CuBe2GaS4 (I-42m, #121), free holes by HSE06 + SOC => Seebeck coefficient α for a doping density of 1e+18/cm³ at 600 K 676 μV K⁻¹, Seebeck coefficient α for a doping density of 1e+19/cm³ at 600 K 479 μV K⁻¹, Seebeck coefficient α for a doping density of 1e+20/cm³ at 600 K 286 μV K⁻¹, Seebeck coefficient α for a doping density of 1e+21/cm³ at 600 K 132 μV K⁻¹
CsCuHfSe2S (Cmcm, #63) by hybrid DFT (HSE06) => calculated band gap 1.38 eV
Au2P2S6 (C2/m, #12) by r2SCAN+rVV10 => L* 54, colour parameter a* -2, CIELAB b* 1, CIE 1976 a,b chroma 2
Sc6Ge2AsS3 (C2/m, #12) by DFT (r2SCAN) => ⟨V_Bader⟩(Sc) 11.1 Å^3, ⟨V_Bader⟩(Ge) 29.2 Å^3, ⟨V_Bader⟩(As) 28.9 Å^3, ⟨V_Bader⟩(S) 26.3 Å^3
SrIn2Ga (Amm2) by DFT (r2SCAN) => density of electronic states at εF 0.33 per eV per atom
CaGa2Se4 (I422, #97), Se-site F by hybrid DFT (HSE06) (remark: further charges may be stable) => trap level Et − Ev (+1/−1) 1.75 eV, trap depth Ec − Et (+1/−1) 0.87 eV
K2Ba7(O2)8(1-10) (P-1, #2) by DFT (r2SCAN) => surface energy σ 0.42 J/m^2
SrAu6Ga (R-3m) by DFT (r2SCAN) => ε2 at 0.5 eV excluding the intraband (Drude) term 68, ε2 at 0.75 eV excluding the intraband (Drude) term 62, ε2 at 1 eV excluding the intraband (Drude) term 35, ε2 at 1.25 eV excluding the intraband (Drude) term 26, ε2 at 1.5 eV excluding the intraband (Drude) term 28, ε2 at 2 eV excluding the intraband (Drude) term 17
C8H7CuO2S (Pc) by r2SCAN+rVV10 shifted to the HSE06 gap => refractive index at 589 nm nearly normal to the bc plane 1.79, n at 589 nm along the indicatrix axis 3° from the crystallographic c axis 2.06, refractive index nb at 589 nm 2.31
GdPd2In (Fm-3m) by DFT (r2SCAN) => enthalpy of formation -0.81 eV atom⁻¹
alpha-SnS (Pnma), +1.6% biaxial strain in the (001) plane by DFT (r2SCAN) (remark: doubtful) => CBM effective mass 0.26 mₑ; vs expt.: unstrained SnS (Pnma): electron mass 0.45 m_e (density-of-states, approximate)
RbRuAsO6 (P312, #149) by r2SCAN + SOC => valence-band spin splitting Δv 11 meV, spin splitting ΔCB 150 meV